With r2SCAN, we obtain for orthorhombic Ni₇Ge₄ [Imm2] a number of electrons in occupied 3d states per Ni atom of 8.9, a centre of gravity of the occupied Ni 3d states with respect to the Fermi energy of -2.22 eV, a number of electrons in occupied 4s states per Ge atom of 1.5, a centre of gravity of the occupied Ge 4s states with respect to the Fermi energy of -9.80 eV, a number of electrons in occupied 4p states per Ge atom of 3.0 and a centre of gravity of the occupied Ge 4p states with respect to the Fermi energy of -4.57 eV.
With r²SCAN+rVV10, we obtain for Pnma YF3(101) on P63/mmc InSe(0001) an ideal work of separation of 0.309 J/m2, a closest atomic contact across the interface of 2.86 Å and an interface dipole potential step ΔV of 0.309 eV.
With r²SCAN+rVV10, we obtain for BaPt4Sb6 [C2/c] a mean atoms-in-molecules (AIM) charge on Ba of 1.42 e, a mean atoms-in-molecules (AIM) charge on Pt of -0.92 e and a mean atoms-in-molecules (AIM) charge on Sb of 0.38 e.
Calculations on orthorhombic Ga₂ZnCu [Cmcm] with r2SCAN yield an a of 3.820 Å, a b-axis lattice constant of 8.621 Å, a c of 7.434 Å, a theoretical density of 7.281 g/cm3, a ⟨dNN⟩ of 2.483 Å and a min. Cu–1NN distance of 2.457 Å.
With r²SCAN+rVV10, we obtain for the V_Ti× defect (site 1 of 4) in monoclinic Al₃Ti₈ [C2/m] (supercell of 33 atoms, under aluminum-rich conditions) a defect formation energy of 1.97 eV.
Calculations on monoclinic VRb₂Se₂S [C2/m] with r²SCAN+rVV10 yield a number of electrons in occupied 4p states per Rb atom of 6.0, a band center ε_4p − E_VBM of occupied Rb states of -11.08 eV, a number of electrons in occupied 3d states per V atom of 3.8, a band center ε_3d − E_VBM of occupied V states of -2.39 eV, a number of electrons in occupied 4p states per Se atom of 4.9 and a band center ε_4p − E_VBM of occupied Se states of -2.14 eV.
With r²SCAN+rVV10 with HSE06 band edges, we obtain for Sc₂S₃(001)/Si(110) a valence band offset (Sc₂S₃ relative to Si) of -1.63 eV and a conduction band offset (Sc₂S₃ relative to Si) of -0.813 eV.
With HSE06, we obtain for rhombohedral AlGa₂B₂P₅ [R3m] (+1% axial strain in the [0001] direction) a calculated smallest valence-to-conduction band gap at the same k-point of 1.695 eV.
With r²SCAN + SOC, we obtain for rhombohedral LuTlS₂ [R3̄m] a carrier concentration n = p in the undoped material at 900 K of 3e+16 cm^-3.
With r2SCAN, we obtain for orthorhombic Sn₂Ga₂Sr₂Ba [Immm] a mean atoms-in-molecules (AIM) charge on Ba of 1.21 e, a mean atoms-in-molecules (AIM) charge on Sr of 1.35 e, a mean atoms-in-molecules (AIM) charge on Ga of -0.60 e and a mean atoms-in-molecules (AIM) charge on Sn of -1.35 e.
With LDA, we obtain for a neutral O vacancy (next to 1 Hf) in La4HfZrO10 [Amm2] (48-atom cell) a calculated width of the largest electronic gap close to EF of 2.877 eV and a calculated occupied-unoccupied gap of 0.642 eV.
Calculations on a (100)-oriented cubic Be₂Nb surface [Fd3̄m] (outermost layer 2 Be, subsurface Nb) with r2SCAN yield an electron work function of 4.33 eV.
With r2SCAN, we obtain for orthorhombic PtPd₄Ti [Cmmm] a calculated band gap including spin-orbit coupling of 0.00 eV.
With r2SCAN, we obtain for a neutral Co vacancy in Mn4Co4Rh4SnSb3 [P-43m] a ΔM_tot per vacancy of -2.9 μ_B.
With r²SCAN+SOC, we obtain for monoclinic Ga₂Pt₄CaSr₃ [C2] a mean density of states in a window of roughly ±0.4 eV centred on EF of 0.408 states/eV per atom and an energy of mixing ΔE_mix (reference states: Ca₂Pt₂Ga and Sr₂Pt₂Ga, both in space group Immm) of 7.929 meV atom⁻¹.
With r²SCAN+SOC, we obtain for tetragonal Cu₅Ag [P4/mmm] (-0.75% axial strain in the [110] direction) a mean density of states in a window of roughly ±0.2 eV centred on EF of 0.289 states/eV per atom.
Calculations on FeAlF6 [R-3] (at 600 K) with r²SCAN+U yield a phonon frequency below which 50% of the heat is carried for a grain size of 100 nm of 103 cm-1 and a phonon frequency below which 90% of the heat is carried for a grain size of 100 nm of 333 cm-1.
With HSE06, we obtain for a (001)-oriented tetragonal ordered AlSb₀.₅P₀.₅ surface [I4̄2d] (outermost layer a half layer of Al, subsurface SbP, from the bulk band edges) a CBM depth below vacuum of 4.08 eV.
With r2SCAN, we obtain for cubic Al₅S₈ [F4̄3m] a magnetic moment of 0.08 μB per atom.
With r2SCAN, we obtain for monoclinic ZnCu₁₁Y [C2/m] a number of electrons in occupied 4d states per Y atom of 2.3, a centre of gravity of the occupied Y 4d states with respect to the Fermi energy of -2.90 eV, a number of electrons in occupied 3d states per Cu atom of 9.8, a centre of gravity of the occupied Cu 3d states with respect to the Fermi energy of -3.13 eV, a number of electrons in occupied 3d states per Zn atom of 10 and a centre of gravity of the occupied Zn 3d states with respect to the Fermi energy of -7.72 eV.
With r²SCAN shifted to the HSE06 gap, we obtain for tetragonal OsLi₆N₄ [P4₂/nmc] a calculated energy difference ΔE (absorption onset minus band gap) of 0.03 eV, an E_onset (direct absorption, α = 10/μm) of 1.75 eV, an α at 589 nm (direct transitions only) of 38 per μm and a photovoltaic efficiency limit of a 0.5 μm film from direct optical transitions of 29.1 %.
Calculations on triclinic CuPbAsO₄ [P1̄] with r2SCAN yield a B/G ratio of 1.79, a P-wave velocity VP of 2.97 km s⁻¹, a transverse sound velocity of 1.68 km s⁻¹, a mean sound speed of 1.87 km s⁻¹, a ΘD of 224 K and a κph,min of 0.57 W/m·K.
Calculations on Fe2PtPdNi4 [P4/mmm] with PBEsol yield a Hill shear modulus of 105.0 GPa, an E_Hill of 272.5 GPa, a c11 of 320.1 GPa, a c12 of 175.9 GPa, a c13 of 179.5 GPa and a c33 of 309.0 GPa.
Calculations on Mg3HfPd4 [I4/mmm] with r2SCAN yield an imaginary part of the interband dielectric function at 0.5 eV of 64, an imaginary part of the interband dielectric function at 0.75 eV of 26, an imaginary part of the interband dielectric function at 1 eV of 21, an imaginary part of the interband dielectric function at 1.25 eV of 16, an imaginary part of the interband dielectric function at 1.5 eV of 11 and an imaginary part of the interband dielectric function at 2 eV of 9.6.